Computed values

- HfSnSe₃Te (Cm), two-dimensional crystal, 1L nanosheet: PBE+D3(BJ) cleaving energy 0.4 J/m^2
- 2H-SnS2 (P-3m1), sheet, 5 layers: r2SCAN+D3(BJ)-ATM cleaving energy 0.2 J/m^2
- Zr₂TiSe₆ (C2/m), two-dimensional crystal, N = 2 layers: r2SCAN+D3(BJ) cleaving energy 0.4 J/m^2
- MoSeTe (P3m1), sheet, 2 layers: PET-OMat-S+D3(BJ) (machine-learned potential) cleaving energy 0.6 J/m^2
- FeSe (iron(II) selenide) (P4/nmm), two-dimensional crystal, N = 3 layers: rev-vdW-DF2 (remark: doubtful) cleaving energy 0.4 J/m^2
- Sb₂S₃ (antimony sulfide) (C2/m), two-dimensional crystal, 1L nanosheet: MACE-MPA-0+D3(BJ) (machine-learned potential) cleaving energy 0.2 J/m^2
- B2S2Te (P-3m1), sheet, 2 layers: PBE+D3(BJ) cleaving energy 0.5 J/m^2
- Sn₄Se₅S₃ (Cm), two-dimensional crystal, N = 2 layers: PET-MAD-S 1.6+D3(BJ) (machine-learned potential) cleaving energy 0.3 J/m^2
- HfSnSe2Te2 (Pm), sheet, 2 layers: PBE+D3(BJ) cleaving energy 0.3 J/m^2
- Sb2Te3 (Pnma), sheet, 1 layer: revPBE+D3(BJ) cleaving energy 0.8 J/m^2
- Bi₂Te₂Se (R-3m), two-dimensional crystal, 1L nanosheet: DFT (LDA) cleaving energy 0.3 J/m^2
- WMoS₄ (C2/m), two-dimensional crystal, N = 2 layers: PBE+D3(BJ) cleaving energy 0.6 J/m^2
- orthorhombic germanium monosulfide, two-dimensional crystal, N = 4 layers: rev-vdW-DF2 (remark: doubtful) cleaving energy 0.5 J/m^2
- Fe2AsCl (P4mm), sheet, 1 layer: PBE+D3(BJ) cleaving energy 0.4 J/m^2
- alpha-titanium nitride iodide (Pmmn), two-dimensional crystal, 1L nanosheet: DFT (LDA) cleaving energy 0.2 J/m^2
- W₂MoS₄Se₂ (Cm), two-dimensional crystal, N = 2 layers: PET-OMat-S+D3(BJ) (machine-learned potential) cleaving energy 0.6 J/m^2